Computed values

Compound; Space group; System; Theory; Outward relaxation of surface O atoms relative to the slab center [Å]
Sr2Mn2SnO8; C2/m; (31-1) surface, ending in 2 O over Mn; r2SCAN+U; -0.08
(331) cubic ZrO2 surface; -; top layer O, then Zr; DFT-r2SCAN; 0.01